Simulation summary

PBEsol gives 2H-LiNbS2 a mean electron effective mass of 0.52 electron masses. PBEsol+DMFT at 600 K predicts that B2MnO4 (Pbcn) (double counting: following, kelvin: 600) has a magnetic ions' share of the states at the poorer edge of the gap by DMFT, taken as 0 if there is no gap or a wide band sets it of 14 % and a mean lasting moment of the Mn atoms by DMFT of 4.9 μB. r2SCAN+rVV10 predicts that CaHfN2 (R-3m) has a density of 7.94 g/cm³, an energy above competing phases of -195 meV/atom and a cohesive energy of 6.51 eV/atom. PBE gives C5Si4Ti (P3m1) a density of 3.45 g/cm³, an energy above competing phases of 169 meV/atom and a cohesive energy of 6.44 eV/atom. r2SCAN predicts that ZrSiC2 (P63mc) has a calculated smallest direct gap of 1.167 eV. r2SCAN predicts that CHf2S2Ti (R3m) has a formation energy of -1.49 eV per atom. PET-OMat-S (machine-learned potential) predicts that Cr5Te8 (P-3m1) (biaxial ε_∥ = +1%, (0001) plane) has an energy relative to the unstrained cell of 1.144 meV/atom and a mean in-plane stress, positive in tension of 0.711 GPa. PBEsol predicts that NaO2Tl (R-3m) (biaxial ε_∥ = -3%, (0001) plane) has a lowest optical phonon at the zone centre (negative if imaginary) of 140.7 cm⁻¹, a mean lattice thermal conductivity at 300 K of 6.857 W/(m K), a lattice thermal conductivity across the c axis at 300 K of 7.955 W/(m K), a lattice thermal conductivity along the c axis at 300 K of 4.659 W/(m K) and a mean lattice thermal conductivity at 300 K with a single isotope of each element of 6.868 W/(m K). LDA gives a (010) slab of O4RuV (P21/c) (slab thickness = 9.5 Å) a work function of 5.65 eV. PBEsol predicts that NaZnAs (P4/nmm) (-0.75% biaxial strain in the (001) plane) has a lowest optical phonon at the zone centre (negative if imaginary) of 64.15 cm⁻¹, a mean lattice thermal conductivity at 300 K of 2.689 W/(m K), a lattice thermal conductivity across the c axis at 300 K of 3.230 W/(m K), a lattice thermal conductivity along the c axis at 300 K of 1.608 W/(m K) and a mean lattice thermal conductivity at 300 K with a single isotope of each element of 2.702 W/(m K). r2SCAN gives F6Mg2Zn (P321) (temperature: 300) a lattice thermal conductivity in its best direction at 300 K by the Boltzmann equation in r2SCAN of 5.37 W/(m K), a mean lattice thermal conductivity with one isotope of each element at 300 K by the Boltzmann equation in r2SCAN of 5.39 W/(m K), a share of the heat-carrying phonons' scattering that is by four-phonon collisions at 300 K by the Boltzmann equation in r2SCAN of 4 % and a free path beyond which half of the heat is carried at 300 K by the Boltzmann equation in r2SCAN of 38.6 nm. PBE+D3(BJ) gives a nanosheet of MoTe4W (Pmn21) (1 layer thick) a cleavage energy of 0.57 J/m². r2SCAN predicts that F6InKRb2 (Fm-3m) has a density of 3.84 g/cm³, an energy above competing phases of 15 meV/atom and a cohesive energy of 3.98 eV/atom. LDA gives ScCu2 (I4/mmm) a formation energy of -0.27 eV per atom. HSE06 predicts that Li2O9Yb8 (P-31m) has a calculated band gap of 0.93 eV. r2SCAN gives CoFe4O8V (C2/m) a formation energy of -1.77 eV per atom. r2SCAN gives B19CoFe8Mn11 (P1) a lead of parallel spins over the best other order of 35 meV per magnetic atom. PBE0@PBE predicts that NaInSe2 (R-3m) has a calculated smallest direct gap of 2.738 eV. r2SCAN predicts that B4CaHfRu6 (Pmmm) has a share of sunlight that a flat surface absorbs of 40 %, a plasmonic quality −ε1/ε2 at 800 nm of 0.72, a reflectance at 800 nm of 66 %, a transmittance of daylight through a film 10 nm thick of 33 % and a contrast of the reflectance between polarisations at 800 nm of 21 points. PBE gives AsSe3Tl3 (R3m) (NSP calculation) a density of 6.98 g/cm³ and a cohesive energy of 2.73 eV/atom. In experiments on AsSe3Tl3 (R3m), the density is 7.7 g/cm³. r2SCAN gives BaO3Zr (Imma) a density of 6.18 g/cm³, an energy above competing phases of -52 meV/atom and a cohesive energy of 6.85 eV/atom. When BaO3Zr (Pm-3m) is measured, the density is 6.26 g/cm³ (pycnometry). r2SCAN gives CLuSnY (P63mc) a net magnetic moment of 0.00 μB per atom. HSE06 gives Be2N2Zn (P63mc) a formation energy of -0.70 eV per atom. r2SCAN predicts that AlFe2 (I4/mmm) has a largest atomic moment of 2.61 μB, a magnetisation of 1.54 T, a size of the spin polarisation at Fermi level of 20 % and a lead of parallel spins over the best other order of 74 meV per magnetic atom. r2SCAN+U gives CoLiO8S2 (C2/m) a density of 3.25 g/cm³ and an energy above competing phases of 24 meV/atom. PBE gives F3Sb (R-3) a formation energy of -2.29 eV per atom. As measured, F3Sb (orthorhombic, Ama2) has a formation enthalpy of -915.5 kJ/mol (298 K). r2SCAN predicts that Bi4Cd4La (P-3m1) has a formation energy of -0.24 eV per atom. r2SCAN predicts that Nb2FeC (P63/mmc) has a volume of 13.9 Å³ per atom. r2SCAN predicts that F2Hg (I-4m2) has a net magnetic moment of 0.00 μB per atom. optB88-vdW predicts that AlN4Sc3 (I4/mmm) (biaxial ε_∥ = -0.5%, (001) plane) has a hole mass (harmonic mean over directions) of 0.327 m_e. PBEsol gives B2Nb2Si (P4/mbm) (wavelength: 633, thickness: 10) a least plasma energy over polarisations of 4.10 eV, a ratio of the second-greatest to the greatest of the three principal plasma energies of 1, a reflectance at 633 nm of 54 %, a plasmonic quality −ε1/ε2 at 633 nm of 0.00, a lightness L* of 77 and a redness a* of 1. r2SCAN+D4 gives AsHO2 (Pna21) a net magnetic moment of 0.00 μB per atom.